First-principles data

Within DFT-r2SCAN, the (100) face of NbNi3 in Pmmn (NM calculation) is found to have a surface energy of 2.38 J/m2.

Within SOGGA, the (101) face of Hf5Te4 in I4/m (14.1 Å slab) (remark: doubtful: it includes the strain energy of another functional's geometry) is found to have a surface energy of 1.41 J/m2.

The (100) face of MoIrAl in Imma (13.7 Å slab) was studied in optB86b-vdW (remark: doubtful: it includes the strain energy of another functional's geometry), where its surface energy equals 2.02 J/m2.

Within DFT-r2SCAN, the (210) surface of CaAg4Al8Si in P4mm is found to have a surface energy of 1.16 J/m2.

Within DFT-r2SCAN, the (001) face of NaLi2Mn4N3S in P4mm is found to have a surface energy of 0.35 J/m2.

Within DFT-r2SCAN, the (311) face of V2WRe in Fm-3m is found to have a surface energy of 3.74 J/m2.

Within DFT-r2SCAN, the (01-12) face of tristrontium aluminate in R-3 is found to have a surface energy of 1.16 J/m2.

The (11-20) face of rhombohedral lanthanum aluminate in R-3c was studied in DFT-r2SCAN, where its surface energy equals 1.51 J/m2.

Within r²SCAN+rVV10, the (101) face of CsAl(NH2)4 in P4/n (terminated by H (out of 3 H), with 2 H (out of NH2), N, N (out of NH2), 2 H (out of 3 H) and H beneath) is found to have a surface energy of 0.21 J/m2.

Within DFT-r2SCAN, the (001) face of tetragonal hafnium oxide is found to have a surface energy of 1.42 J/m2.

Within DFT-r2SCAN, the (102) face of Li2ZnBe3B2O8 in P-4 is found to have a surface energy of 1.22 J/m2.

Within DFT-r2SCAN, the (10-14) surface of BaSrPb6 in R-3m is found to have a surface energy of 0.37 J/m2.